DFT results

When C₅H₅CoN₇O₂ in P2₁/c is calculated with r2SCAN+rVV10, the conduction-band effective mass is 8.20 m_e.

We ran TASK on AlInGaBSbAs₃ in Pm and found that its conduction-band effective mass is 0.18 m_e.

When Li₂MgHgF₆ in R3 is calculated with SCAN+rVV10, the conduction-band effective mass is 0.61 m_e.

When K₃LiNp₂S₆ in C2/m is calculated with r2SCAN+rVV10, the conduction-band effective mass is 11.00 m_e.

We ran r2SCAN+U+rVV10 on FeICl5 in C2/c and found that its conduction-band effective mass is 1.50 m_e.

We ran HSE06 on MgNa₂SnS₄ in I4̄ (keeping the MgNa₂SnSe₄ lattice) (remark: doubtful: it relaxed to a cell whose proportions differ from the given one's by over 8%) and found that its conduction-band effective mass is 0.35 m_e.

When BaFe₂(PO₄)₂ in P1 is calculated with r2SCAN+U, the conduction-band effective mass is 14.00 m_e.

When Sr4CoMn2O9 in P1 is calculated with r2SCAN+U, the conduction-band effective mass is 21.00 m_e.